Task: estimate the r²SCAN result for Ga<sub>2</sub>In<sub>6</sub>PtO<sub>8</sub> (Fm-3m) (at T = 600 K).
Answer: third-order force as a percentage of the second-order force for classical thermal displacements 23, % of heat-carrying phonon scattering from 4ph processes 11 and 100 × κ<sub>C</sub>/(κ<sub>P</sub> + κ<sub>C</sub>) 9

Q: What does r²SCAN give for MgZnS2 (Pmc21) (at 600 K)?
A: The third-order force as a percentage of the second-order force for classical thermal displacements is 30, the % of heat-carrying phonon scattering from 4ph processes is 18 and the 100 × κ<sub>C</sub>/(κ<sub>P</sub> + κ<sub>C</sub>) is 3.

Task: estimate the r²SCAN result for AgAuSe4 (P2/c) (at 300 K).
Answer: third-order force as a percentage of the second-order force for classical thermal displacements 20, % of heat-carrying phonon scattering from 4ph processes 15 and 100 × κ<sub>C</sub>/(κ<sub>P</sub> + κ<sub>C</sub>) 7

Q: What does r2SCAN+U give for VCrLi<sub>2</sub>O<sub>4</sub> (C2/m) (at T = 600 K)?
A: The third-order force as a percentage of the second-order force for classical thermal displacements is 22, the % of heat-carrying phonon scattering from 4ph processes is 18 and the 100 × κ<sub>C</sub>/(κ<sub>P</sub> + κ<sub>C</sub>) is 15.

Q: What does r²SCAN give for AlCo<sub>4</sub>CuSe<sub>8</sub> (F-43m) (at T = 300 K)?
A: The third-order force as a percentage of the second-order force for classical thermal displacements is 15, the % of heat-carrying phonon scattering from 4ph processes is 4 and the 100 × κ<sub>C</sub>/(κ<sub>P</sub> + κ<sub>C</sub>) is 2.

Q: What does r²SCAN give for Ir<sub>2</sub>MgBa<sub>3</sub>O<sub>9</sub> (P-3m1) (at T = 600 K)?
A: The third-order force as a percentage of the second-order force for classical thermal displacements is 23, the % of heat-carrying phonon scattering from 4ph processes is 9 and the 100 × κ<sub>C</sub>/(κ<sub>P</sub> + κ<sub>C</sub>) is 11.

Q: What does r²SCAN give for GaCuTeS (I2<sub>1</sub>2<sub>1</sub>2<sub>1</sub>) (at T = 300 K)?
A: The third-order force as a percentage of the second-order force for classical thermal displacements is 21, the % of heat-carrying phonon scattering from 4ph processes is 13 and the 100 × κ<sub>C</sub>/(κ<sub>P</sub> + κ<sub>C</sub>) is 2.

Q: What does r²SCAN give for Ta<sub>2</sub>Mg<sub>3</sub>O<sub>8</sub> (C2/c) (at T = 600 K)?
A: The third-order force as a percentage of the second-order force for classical thermal displacements is 22, the % of heat-carrying phonon scattering from 4ph processes is 11 and the 100 × κ<sub>C</sub>/(κ<sub>P</sub> + κ<sub>C</sub>) is 28.

Task: estimate the r2SCAN+rVV10 result for InCs<sub>3</sub>S<sub>3</sub> (C2/m) (at T = 300 K).
Answer: third-order force as a percentage of the second-order force for classical thermal displacements 24, % of heat-carrying phonon scattering from 4ph processes 13 and 100 × κ<sub>C</sub>/(κ<sub>P</sub> + κ<sub>C</sub>) 21

Q: What does r2SCAN+rVV10 give for Sm3Au3Bi4 (I-43d) (at 300 K)?
A: The third-order force as a percentage of the second-order force for classical thermal displacements is 20 and the 100 × κ<sub>C</sub>/(κ<sub>P</sub> + κ<sub>C</sub>) is 11.

Q: What does r2SCAN+rVV10 give for SrBa<sub>5</sub>S<sub>6</sub> (C2/m) (at T = 300 K)?
A: The third-order force as a percentage of the second-order force for classical thermal displacements is 19 and the % of heat-carrying phonon scattering from 4ph processes is 6.

Q: What does r2SCAN+U give for MnLi<sub>3</sub>O<sub>4</sub> (Pmn2<sub>1</sub>) (at T = 600 K)?
A: The third-order force as a percentage of the second-order force for classical thermal displacements is 28, the % of heat-carrying phonon scattering from 4ph processes is 15 and the 100 × κ<sub>C</sub>/(κ<sub>P</sub> + κ<sub>C</sub>) is 10.